Simulation summary

alpha-NiMoO4, (110) surface plane, outermost layer 2 O, subsurface NiO, from the bulk band edges by r2SCAN+U → surface electron affinity (EA) 3.70 eV
SrAg2GeF8 (space group #10), (101) surface plane, outermost layer F, subsurface F, from the bulk band edges by r2SCAN → surface electron affinity (EA) 4.23 eV
K2S2O8 (space group P-1), (001) surface, ending in O over O and K, from the bulk band edges by HSE06 → surface electron affinity (EA) 1.86 eV
Pr(SO4)Cl (space group P21/c), (11-2) surface, ending in O over O, from the bulk band edges by HSE06 (remark: 4f levels left out) → surface electron affinity (EA) 2.59 eV
TlSbTe2 (space group #166), (0001) surface plane, outermost layer a half layer of Tl, subsurface Te, from the bulk band edges by HSE06 → surface electron affinity (EA) 3.38 eV
α-SnS (space group Pnma), (011) surface, ending in S over Sn, from the bulk band edges by HSE06 → surface electron affinity (EA) 3.82 eV; vs observed: SnS (Pnma): surface electron affinity = 3.65 eV (single crystal, 300 K, XPS and IPES)
MgInGaTe4 (space group #82), (110) surface plane, outermost layer a half layer of MgGa, subsurface Te, from the bulk band edges by HSE06 → surface electron affinity (EA) 3.72 eV
(NH4)2VOF4 (space group Pna21), (100) surface, ending in half a plane of H over NH2 (out of NH2V), O, 2 F (out of HF2), H (out of HF2), V (out of NH2V), H, H, half a plane of H and H, from the bulk band edges by HSE06 → surface electron affinity (EA) 2.29 eV
6H-perovskite Ba3BiRu2O9, (130) surface plane, outermost layer a half layer of O, subsurface Ba3BiRu2O3, from the bulk band edges by r2SCAN → surface electron affinity (EA) 3.74 eV
Ag2HgSnS4 (space group #31), (010) surface plane, outermost layer Ag2S2, subsurface S, from the bulk band edges by r2SCAN+rVV10 → surface electron affinity (EA) 5.27 eV
SrTaF7 (space group P21/m), (10-1) surface, ending in F over 2 F, from the bulk band edges by r2SCAN → surface electron affinity (EA) 3.69 eV
C5H10ErNO8 (space group #4), (001) surface plane, outermost layer HO (out of CHO), subsurface H, C (out of CHO) and H, from the bulk band edges by r2SCAN+rVV10 (remark: 4f levels left out) → surface electron affinity (EA) 1.93 eV
PrP3O9 (space group #20), (010) surface plane, outermost layer 2 O, subsurface 2 P, from the bulk band edges by HSE06 (remark: 4f levels left out) → surface electron affinity (EA) 3.84 eV
Sr3NiNb2O9 (space group #164), (0001) surface plane, outermost layer a half layer of Ni, subsurface SrO3, from the bulk band edges by r2SCAN+U → surface electron affinity (EA) 1.54 eV
BaVN2 (space group Cmce), (021) surface, ending in Ba over N, from the bulk band edges by HSE06 → surface electron affinity (EA) 1.52 eV
MnV2Se4 (space group #12), (20-1) surface plane, outermost layer Se, subsurface VSe, from the bulk band edges by r2SCAN → surface electron affinity (EA) 4.83 eV